{"formula": "AlTi", "sg": "Cmcm, orthorhombic", "xc": "DFT (r2SCAN)", "volume of the unit cell (Z = 4) [Å³]": 130.6, "volume per atom [Å³]": 16.33}